r2SCAN meta-GGA run on 2H-LiNbS2 finished: abs(C_Q) for Nb = 24.2 MHz, highest Nb NQR frequency = 4.03 MHz, electric field gradient V_zz at S = -2.12 ×10²¹ V/m², EFG asymmetry parameter η at the S site = 0.00, abs(C_Q) for S = 3.56 MHz, highest S NQR frequency = 1.78 MHz
r2SCAN meta-GGA run on Rh4Ir5 (space group Immm, #71) finished: optical dielectric constant (real part, 633 nm) = -30, imaginary permittivity ε″ at 633 nm = 38